DFT results

Task: estimate the r2SCAN result for NbVIr6 in P-6m2.
Answer: unscreened plasma energy of free electrons 4.96 eV, least unscreened plasma energy over polarisations 4.58 eV, sunlight absorbed by an opaque piece 38 %, daylight through a 10 nm film 9 %, width of hyperbolic range 0.00 eV and mean interband ε2 from 800 to 2500 nm 33

Q: What does LDA give for Hg4CdSe5 in No. 82?
A: The theoretical band gap is 0.00 eV.

Q: What does r2SCAN give for MgCuO2 in No. 67?
A: The electrons per atom (filled shells, Cu 3d) is 9.3, the band centre from the valence band top (filled shells, Cu 3d) is -2.69 eV, the electrons per atom (filled shells, O 2p) is 5.3 and the band centre from the valence band top (filled shells, O 2p) is -4.28 eV.

Task: estimate the PBEsol result for InIrNbLi in No. 216.
Answer: elastic constant C44 103.9 GPa, Poisson's ratio (Hill average) 0.305, longitudinal speed of sound in a polycrystal 5.010 km/s, transverse speed of sound in a polycrystal 2.654 km/s and elastic Debye temperature 353.8 K

Q: What does r2SCAN give for TiAl3MgLi5F20 in No. 35?
A: The density is 3.15 g/cm³, the energy above competing phases is 20 meV/atom and the cohesive energy is 5.02 eV/atom.

Q: What does r2SCAN give for the complex formed by an oxygen vacancy and an oxygen vacancy in α-quartz GeO2 in No. 152 (remark: v_O–v_O(+2) may not be converged)?
A: The transition level above valence band (+2/0) is 1.85 eV.

Task: estimate the r2SCAN+rVV10 result for Sn3KAs3 in No. 62.
Answer: elongation of the equilibrium shape 1.17, flatness of the equilibrium shape 1.65, share of the equilibrium shape on its main form of face 30 %, mean surface energy of the equilibrium shape 0.514 J/m², formation energy of a 5 nm particle -0.196 eV per atom and sphericity of the equilibrium shape 0.89

Q: What does r2SCAN give for AuScBa in No. 129?
A: The volume is 30.2 Å³/atom.

Q: What does HSE06 + SOC give for holes in PdP2O6 in Pmna (remark: The holes are so heavy that they may hop rather than move in bands, which the calculation assumes)?
A: The Seebeck coefficient at 300 K (doping 1e+18 per cm³) is 781 μV/K, the Seebeck coefficient at 300 K (doping 1e+19 per cm³) is 583 μV/K, the Seebeck coefficient at 300 K (doping 1e+20 per cm³) is 384 μV/K and the Seebeck coefficient at 300 K (doping 1e+21 per cm³) is 187 μV/K.

Q: What does PET-OMAD-S+D3(BJ) (machine-learned potential) give for Zn2HgCd2Se5 in No. 160?
A: The bulk modulus is 59 GPa.

Task: estimate the r2SCAN result for IrRh2Mg6 in No. 164.
Answer: interband ε2 (0.5 eV) 37, interband ε2 (0.75 eV) 33, interband ε2 (1 eV) 34, interband ε2 (1.25 eV) 28, interband ε2 (1.5 eV) 23 and interband ε2 (2 eV) 16

Q: What does HSE06 give for a substitutional lithium impurity at the mercury site in α-HgS?
A: The emission width at 300 K (electron capture at charge 0) is 0.31 eV.